r2SCAN meta-GGA run on ReMnSi in Pnma finished: energy of formation = -0.27 eV/atom